First-principles data

We ran GFN1-xTB (tight binding) on Al1 Ga1 P2 (space group R3m, rhombohedral) and found that its unit cell volume (hexagonal axes, 12 atoms) is 262.9 Å³.